First-principles data

We ran rev-vdW-DF2 on HfPdS4 [P2/m, no. 10] and found that its unit cell volume is 120.3 Å³, its number of atoms in the cell is 6 and its volume per atom is 20.05 Å³.

We ran PET-OMat-S (machine-learned potential) on Ag [R-3m] and found that its unit cell volume (hexagonal axes) is 160.4 Å³ and its number of atoms in the cell is 9.

When lanthanum orthophosphate [I4_1/a, no. 88] is calculated with DFT (PBEsol), the unit cell volume (Z = 4) is 293.0 Å³.

We ran r2SCAN meta-GGA on PdTaTi2 [P4/mmm, no. 123] and found that its conventional cell volume (4 atoms) is 65.60 Å³ and its volume per atom is 16.40 Å³.